Computed values

According to r²SCAN with spin–orbit coupling, ZnIn2Se2S2 (space group P1) has a 900 K conductivity-to-relaxation-time ratio (undoped) of 0.00017 ×10¹⁸ per Ω m s.

At the r2SCAN level, Ba3Rh7In2 (space group R-3m) shows a Ba 5p orbital occupancy per atom of 5.9, a centre of gravity of the occupied Ba 5p states with respect to the Fermi energy of -13.03 eV, a Rh 4d orbital occupancy per atom of 8.5, a centre of gravity of the occupied Rh 4d states with respect to the Fermi energy of -1.81 eV, an In 5s orbital occupancy per atom of 1.2 and a centre of gravity of the occupied In 5s states with respect to the Fermi energy of -5.92 eV.

According to an optimally tuned hybrid (PBE-based), zirconium silicate (space group I41/amd) has an optimally tuned αSR of 30.7 % and a position variance ⟨r²⟩ − ⟨r⟩² of the tuning Wannier function of 0.99 Å².

According to r²SCAN+U+rVV10, HgMnBr5 (space group P-1) has a hole eff. mass (in-plane) of 2.0 m₀, a hole DOS effective mass of 1.6 m₀, an effective valence band density of states (300 K) of 5.2e+19 per cm³, a ΔE to next VB (same spin) of 0.04 eV and an absolute energy difference between the majority- and minority-spin VBMs of 0.12 eV.

According to r²SCAN-L, B4 zinc oxide (applied [0001]–[11-20] shear of +4.5%) has a strain-induced change in total energy of 2.821 meV per atom and a shear stress τ of 1.606 GPa.

According to r2SCAN, Mn2Rh3In (space group Cmmm) has a modulus of rigidity (G) of 83.4 GPa, a Young's modulus (Y) of 215 GPa, a lateral contraction ratio ν of 0.29, a mass per unit volume of 9.91 g/cm^3, a bulk modulus of 173 GPa and an elastic anisotropy index Aᵁ of 0.55.

According to r2SCAN, Re4Os2Ir (space group P21/m) has a D(EF) of 0.64 per eV per atom.

At the r²SCAN+rVV10 level, an orthorhombic Pd3S (110)/marcasite-type OsSb2 (110) junction shows a shortest nearest-neighbour distance across the interface of 2.53 Å and an interface dipole potential of 0.643 eV.